Simulation summary

compound, symmetry, theory, ΔEf [eV atom⁻¹]
NiIn5, I4/mcm, r²SCAN, -0.06
CsK3CdAsP, R3m, r²SCAN, -0.50
In4Sb3Se, No. 25, HSE, -0.10
MgAu2In, No. 225, PET-OMat-S (machine-learned potential), -0.40